First-principles data

When orthorhombic Co2Ni3Th (space group Cmmm) is calculated with r²SCAN, the formation energy per atom is -0.2 eV per atom.

When a complex of an arsenic-for-silicon substitution and a hydrogen interstitial (As_Si–H_i) in 4H-CSi is calculated with HSE06, the metastable (2+/1+) charge transition level above the VBM is 1.94 eV, the metastable (2+/1+) charge transition level below the CBM is 1.20 eV, the metastable (1+/0) charge transition level above the VBM is 0.81 eV and the metastable (1+/0) charge transition level below the CBM is 2.33 eV.

When monoclinic B2PdRh2 (space group Cc) is calculated with r²SCAN, the minimum B–B interatomic distance is 1.99 Å, the Rh–B nearest-neighbor distance is 2.08 Å and the Pd–B nearest-neighbor distance is 2.16 Å.

We ran r²SCAN on rhombohedral Cu2NiSc4Zn (space group R-3m) and found that its imaginary part of the interband dielectric function at 3 eV is 9.1 and its imaginary part of the interband dielectric function at 5 eV is 8.2.

We ran r²SCAN on tetragonal Ge3HfIr4La2 (space group P-4m2) and found that its EFG tensor eigenvalue Vzz for La is 6.06 ×10²¹ V/m², its EFG asymmetry parameter η at the La site is 0.56, its La quadrupolar coupling magnitude is 30.2 MHz, its highest nuclear quadrupole resonance frequency of lanthanum is 6.26 MHz and its EFG asymmetry parameter η at the Hf site is 0.00.

We ran r2SCAN+rVV10 on C18H33N3O5 (space group P1) and found that its E_hull is 161 meV per atom, its cohesive energy is 4.41 eV per atom and its D_calc is 1.25 g/cm³.

When tetragonal Sc4Zr5 (space group I4/mmm) is calculated with r²SCAN, the elastic tensor component C11 is 125 GPa, the elastic tensor component C12 is 29.5 GPa, the elastic tensor component C13 is 57.3 GPa, the elastic tensor component C33 is 95.4 GPa, the elastic tensor component C44 is 48.5 GPa and the elastic tensor component C66 is 16.6 GPa.

When monoclinic O5SrTeZn (space group C2/c) is calculated with HSE06, the avg. distance from Sr to its 7 NNs is 2.576 Å.

When orthorhombic Al2B2Co3 (space group Cmmm) is calculated with r²SCAN, the elastic tensor component C44 is 131 GPa, the elastic tensor component C55 is 164 GPa and the elastic tensor component C66 is 132 GPa.

When a bismuth-for-tin substitution (Bi_Sn) in monoclinic C5GeSi5Sn (space group Pm) (1 in 4) is calculated with HSE06 (remark: doubtful: it includes the strain energy of another functional's geometry), the substitutional energy is 2.7 eV.

We ran r²SCAN on Rb2TcF6 (space group P-3m1) and found that its constant-volume specific heat capacity at 298 K is 0.507 J/(g K).

We ran r2SCAN shifted to the HSE06 gap on cubic ordered Mg0.75Zn0.25O (space group P-43m) and found that its direct absorption onset at α = 10 μm⁻¹ is 5.00 eV, its optical absorption coefficient for vertical transitions at a wavelength of 589 nm is 0.00 per μm and its limiting efficiency of a 0.5-micrometre-thick solar cell based on the direct absorption spectrum is 0.0 %.

We ran r2SCAN+U on monoclinic MnNiO7V2 (space group C2) and found that its effective mass of electrons is 4.20 m₀.

We ran r²SCAN on La5AgZn4 (space group P4/mmm) and found that its La–Zn nearest-neighbor distance is 3.24 Å and its La–Ag nearest-neighbor distance is 3.31 Å.

We ran r²SCAN on trigonal AlCsFeH6 (space group P312) and found that its Fe–H nearest-neighbor distance is 1.58 Å, its Al–H nearest-neighbor distance is 1.80 Å and its Cs–H nearest-neighbor distance is 2.79 Å.

We ran r²SCAN on monoclinic Cl2F4Rb2Zr (space group C2/m) and found that its Zr–F nearest-neighbor distance is 2.00 Å, its Zr–Cl nearest-neighbor distance is 2.53 Å and its Rb–F nearest-neighbor distance is 2.87 Å.